As measured, Mo (Im-3m) has a Sommerfeld coefficient of 1.83 mJ/(mol K²). At the PBEsol+DMFT level, bcc Mo shows an electronic specific heat coefficient Cel/T of 1.529 mJ/(mol K²).

At the r2SCAN level, Ni2Au8Zn (space group C2/m) shows an energy above the ground-state hull of 64 meV per atom, a cohesive energy Ec of 3.46 eV/atom, a density of states at the Fermi energy of 0.45 per eV per atom, an unrenormalized Sommerfeld coefficient γ0 of 11.7 mJ/(mol K²), a density of 16.64 g cm⁻³ and an energy of formation including the spin-orbit interaction of -0.003 eV/atom.

According to PBEsol, YTi2Al9 (space group P-3m1) has an average linear thermal expansion coefficient at 300 K of 12.49 ppm/K, an average Grüneisen parameter at 300 K of 1.643, a molar heat capacity at constant pressure and 300 K of 275.8 J/(mol K) and a standard entropy at 298.15 K of 290.4 J/(mol K).

At the r2SCAN level, ordered Li2Mg0.5Cd0.5Sn (space group P-4m2) shows an energy above the ground-state hull of 2 meV per atom, a cohesive energy Ec of 2.33 eV/atom, a density of states at the Fermi energy of 0.018 per eV per atom, an unrenormalized Sommerfeld coefficient γ0 of 0.16 mJ/(mol K²), a density of 4.30 g cm⁻³ and an energy of formation including the spin-orbit interaction of -0.380 eV/atom.

At the r2SCAN+U level, LiVO2 (space group C2/m) shows a vibrational entropy S_vib at T = 50 K of 1.2 J/(mol K), a vibrational entropy S_vib at T = 100 K of 8.8 J/(mol K), a vibrational entropy S_vib at T = 200 K of 35.6 J/(mol K), a vibrational entropy S_vib at T = 298 K of 62.4 J/(mol K), a vibrational entropy S_vib at T = 600 K of 122.0 J/(mol K) and a vibrational entropy S_vib at T = 1000 K of 170.8 J/(mol K).

At the r2SCAN+rVV10 level, ordered In0.875Al0.125As (space group F-43m) shows a vibrational entropy S_vib at T = 50 K of 11.4 J/(mol K), a vibrational entropy S_vib at T = 100 K of 28.6 J/(mol K), a vibrational entropy S_vib at T = 200 K of 55.6 J/(mol K), a vibrational entropy S_vib at T = 298 K of 73.8 J/(mol K), a vibrational entropy S_vib at T = 600 K of 107.6 J/(mol K) and a vibrational entropy S_vib at T = 1000 K of 132.8 J/(mol K).

At the r2SCAN+rVV10 level, FeTa2S6 (space group Cm) shows a constant-volume heat capacity at 50 K of 31.5 J/(mol K), a constant-volume heat capacity at 100 K of 86.4 J/(mol K), a constant-volume heat capacity at 200 K of 163.8 J/(mol K), a constant-volume heat capacity at 298 K of 192.6 J/(mol K), a constant-volume heat capacity at 600 K of 216.0 J/(mol K) and a constant-volume heat capacity at 1000 K of 221.4 J/(mol K).

According to r2SCAN, SrAl2Si2O8 (space group P-3c1) has a vibrational entropy S_vib at T = 50 K of 13 J/(mol K), a vibrational entropy S_vib at T = 100 K of 49 J/(mol K), a vibrational entropy S_vib at T = 200 K of 131 J/(mol K), a vibrational entropy S_vib at T = 298 K of 205 J/(mol K), a vibrational entropy S_vib at T = 600 K of 378 J/(mol K) and a vibrational entropy S_vib at T = 1000 K of 529 J/(mol K).

At the PBEsol+DMFT level, the (110) surface of Pt2NiAg (space group P4/mmm) (5.8 Å film) shows an electronic specific heat coefficient Cel/T of 29.860 mJ/(mol K²).

At the r2SCAN level, AgCu3F7 (space group P-1) shows a constant-volume heat capacity at 50 K of 64 J/(mol K), a constant-volume heat capacity at 100 K of 132 J/(mol K), a constant-volume heat capacity at 200 K of 208 J/(mol K), a constant-volume heat capacity at 298 K of 239 J/(mol K), a constant-volume heat capacity at 600 K of 264 J/(mol K) and a constant-volume heat capacity at 1000 K of 271 J/(mol K).

At the r2SCAN level, CaBi2SnO8 (space group Cmmm) shows a constant-volume heat capacity at 50 K of 42 J/(mol K), a constant-volume heat capacity at 100 K of 104 J/(mol K), a constant-volume heat capacity at 200 K of 191 J/(mol K), a constant-volume heat capacity at 298 K of 235 J/(mol K), a constant-volume heat capacity at 600 K of 280 J/(mol K) and a constant-volume heat capacity at 1000 K of 292 J/(mol K).

At the r2SCAN level, YSc3S6 (space group P2_1/m) shows a vibrational entropy S_vib at T = 50 K of 15 J/(mol K), a vibrational entropy S_vib at T = 100 K of 67 J/(mol K), a vibrational entropy S_vib at T = 200 K of 181 J/(mol K), a vibrational entropy S_vib at T = 298 K of 266 J/(mol K), a vibrational entropy S_vib at T = 600 K of 431 J/(mol K) and a vibrational entropy S_vib at T = 1000 K of 557 J/(mol K).

According to r2SCAN, ordered Zr0.5Ti0.5Zn2 (space group Pmmm) has an energy above the ground-state hull of 66 meV per atom, a cohesive energy Ec of 2.98 eV/atom, a density of states at the Fermi energy of 0.64 per eV per atom, an unrenormalized Sommerfeld coefficient γ0 of 4.50 mJ/(mol K²) and a density of 6.93 g cm⁻³.

According to r2SCAN, La3CrIn3Ge2 (space group P-62m) has an energy above the ground-state hull of 23 meV per atom, a cohesive energy Ec of 4.04 eV/atom, a density of states at the Fermi energy of 0.33 per eV per atom, an unrenormalized Sommerfeld coefficient γ0 of 6.93 mJ/(mol K²) and a density of 7.00 g cm⁻³.

According to r2SCAN, CuAl2 with Co substituted for 3 of the 8 Cu atoms (remark: it fails the test of stability) has a volume change relative to the constituent elements of -2.55 %, an enthalpy of formation from the elements of -0.225 eV/atom and an energy relative to competing phases of 0.066 eV/atom.

According to PBEsol+DMFT, MnFe (space group P-6m2) has an electronic specific heat coefficient Cel/T of 7.718 mJ/(mol K²).